Computed values

* rhombohedral iron(III) fluoride (R-3c): DFT-HSE06 net magnetic moment 0.00 μB/formula unit